Simulation summary

formula & symmetry & method & remark & result \\
\hline
Cd2InTlF4Cl2 & #107 & DFT (r2SCAN) & - & cell volume 422.6 Å³; number of formula units Z 2 \\
Cu2K2Cs8O4TeS & #139 & MACE-MPA-0+D3(BJ) (machine-learned potential) & - & unit cell volume (36 atoms) 1239 Å³ \\
YLa3TeSe3At4 & #8 & HSE06+D3(BJ) & - & unit cell volume (Z = 2) 880.8 Å³; volume per atom 36.70 Å³ \\
CaTe & #194 & DFT (PBEsol) & - & unit cell volume (4 atoms) 153.9 Å³; volume per atom 38.48 Å³ \\
AgF2 & #64 & r2SCAN+D3(BJ) & - & cell volume 165.9 Å³; number of formula units Z 4 \\
La3AgSiS7 & P63 & PET-MAD-S 1.6+D3(BJ) (machine-learned potential) & - & unit cell volume 540.0 Å³; number of atoms in the cell 24; volume per atom 22.50 Å³ \\
molybdite (MoO3) & - & RPBE & it relaxed far from the starting structure & unit cell volume (16 atoms) 269.0 Å³; volume per atom 16.81 Å³ \\
Sc2BaOF6 & #127 & DFT (r2SCAN) & - & unit cell volume (20 atoms) 285.2 Å³ \\
LiInO2 & I-42d & DFT (PBE) & - & cell volume 213.8 Å³; number of atoms in the cell 16 \\
Ga2InSbAs2 & #44 & DFT (r2SCAN) & - & cell volume V 319.3 Å³; number of formula units Z 2 \\
ZnPbTe2 & #166 & DFT (PBEsol) & - & unit cell volume (hexagonal axes, 12 atoms) 329.2 Å³; volume per atom 27.44 Å³ \\
Pd2NiIr3Sc6 & #65 & DFT (r2SCAN) & - & cell volume V 404.8 Å³; number of formula units Z 2 \\
tetragonal Pt2Si & - & SCAN & - & cell volume V (6 atoms) 90.24 Å³ \\
AlMgON & #123 & DFT (r2SCAN) & - & conventional cell volume (Z = 1) 34.96 Å³ \\
In3NiMgLa & #63 & DFT (r2SCAN) & - & unit-cell volume (Z = 4) 546.5 Å³; volume per atom 22.77 Å³ \\
TiTe & #109 & DFT (LDA) & - & unit cell volume 162.4 Å³; number of formula units Z 4 \\
Ga14RuSiN16 & Cm & DFT (r2SCAN) & - & unit-cell volume 727.0 Å³; number of formula units Z 2 \\
Pb4S2SeTe & #12 & PET-OMat-S (machine-learned potential) & - & unit cell volume 476.1 Å³; number of formula units Z 2 \\
Mo2MgN3 & #194 & DFT (r2SCAN) & - & unit cell volume (12 atoms) 117.8 Å³; volume per atom 9.820 Å³ \\
PtAu2Cu & Cmmm & EAM (force field) & - & volume of the conventional unit cell (8 atoms) 120.0 Å³ \\
Ba2Cs2Cl3Br3 & #115 & MACE-MPA-0 (machine-learned potential) & - & cell volume V (10 atoms) 470.4 Å³; volume per atom 47.04 Å³ \\
Ga2S3 & P-4m2 & HSEsol & - & conventional cell volume 586.8 Å³; number of formula units Z 4 \\
GaSc2N3 & #63 & DFT (PBEsol) & - & volume of the conventional unit cell (24 atoms) 255.9 Å³; volume per atom 10.66 Å³ \\
ordered HgS0.8Te0.2 & #82 & DFT (PBEsol) & - & unit-cell volume (20 atoms) 542.0 Å³; volume per atom 27.10 Å³ \\